DFT results

Zn3CdMg2O6 (space group Cm, no. 8) by MACE-MPA-0 (machine-learned potential) -> volume of the unit cell 312.8 Å³, number of formula units Z 2
half-Heusler RuZrSb by hybrid DFT (HSE06) -> volume of the unit cell (12 atoms) 248.0 Å³, volume per atom 20.67 Å³